Within r2SCAN+SOC, holes in the valence band of caesium aluminium sulfate in P-3m1 is found to have a peak τ-scaled power factor σS²/τ at 300 K of 28 ×10¹⁰ W/(m K² s), a peak τ-scaled power factor σS²/τ at 600 K of 32 ×10¹⁰ W/(m K² s) and a peak τ-scaled power factor σS²/τ at 900 K of 32 ×10¹⁰ W/(m K² s).